1. V2Rh3 [Immm]: DFT (r2SCAN) stiffness matrix element C44 125 GPa, stiffness matrix element C55 51.1 GPa, stiffness matrix element C66 129 GPa
2. chalcopyrite MgSnP2, conduction electrons: r2SCAN + SOC absolute Seebeck coefficient S(T = 600 K) at doping level N = 1e+18 cm⁻³ -483 uV/K, absolute Seebeck coefficient S(T = 600 K) at doping level N = 1e+19 cm⁻³ -311 uV/K, absolute Seebeck coefficient S(T = 600 K) at doping level N = 1e+20 cm⁻³ -217 uV/K, absolute Seebeck coefficient S(T = 600 K) at doping level N = 1e+21 cm⁻³ -119 uV/K